First-principles data

TiMnCaSrO$_6$ (space group P4mm) by hybrid DFT (HSE06) → computed direct band gap 1.76 eV
Zn$_2$CdMg$_2$Se$_5$ (space group I$\bar{4}$m2) by r²SCAN+rVV10 → hydrogenic donor ionization energy E$_D$ 34.5 meV, effective donor Bohr radius a$_D$ 25.0 Å, static dielectric constant for point-charge screening 8.3
CuBiOSe (space group P4/nmm) by DFT (r2SCAN) → strongest infrared line wavenumber 251 1/cm, infrared intensity I$_{IR}$ of the strongest IR-active phonon 1842 km/mol, ΣI_IR 4306 km/mol, highest LO frequency of the IR-active modes 494 1/cm
Hg$_2$Li$_3$SbO$_6$ (space group C2/m) by DFT (r2SCAN) → E$_{hull}$ 109 meV/atom, atomization energy per atom 3.48 eV per atom, crystal density 7.54 g/cc, ΔH$_f$ (incl. SOC) -1.365 eV per atom
LuLiCs$_2$Sb$_2$ (space group Ibam) by r²SCAN+rVV10 → E$_{hull}$ 0.0 meV/atom, atomization energy per atom 3.10 eV per atom, crystal density 5.05 g/cc, ΔH$_f$ (incl. SOC) -0.873 eV per atom
BiBaO$_3$ (space group Imma) by DFT (r2SCAN) → Ba-5d N(E$_F$) per eV per Ba atom 0.008, Bi-6s N(E$_F$) per eV per Bi atom 0.23, Bi-6p N(E$_F$) per eV per Bi atom 0.055, O-2p N(E$_F$) per eV per O atom 0.18
AlCu$_7$Y$_2$ (space group P$\bar{4}$m2) by DFT (r2SCAN) → bulk resistivity times mean free path along the axis where the product is largest 19.7 ×10⁻¹⁶ Ω m²
Al$_2$MgSiN$_4$ (space group I$\bar{4}$2m), hydrogen interstitial (H$_{\mathrm{i}}$), in the growth that favours it most by r²SCAN with HSE06 band edges → formation energy (charge +1, Fermi level at VBM) -0.65 eV, formation energy (charge 0, Fermi level at VBM) 3.56 eV, formation energy (charge -1, Fermi level at VBM) 5.85 eV